DFT results

compound  space group  system  functional  vacuum work function [eV]
Ti<sub>3</sub>Si(0001) surface  P6<sub>3</sub>/mmc  -  DFT-r2SCAN  4.34
Sc<sub>2</sub>O(100) surface  I4<sub>1</sub>/amd  10.9 Å thick film  DFT-r2SCAN  2.62
Ca<sub>2</sub>ScHfBi<sub>4</sub>(100) surface  P2/m  top layer half a layer of Bi, then Bi and CaHf  r2SCAN+rVV10  4.49
HfZr3N4  R-3m  (01-18) surface, ending in HfZr3N4 over HfZr3N4  DFT-r2SCAN  2.14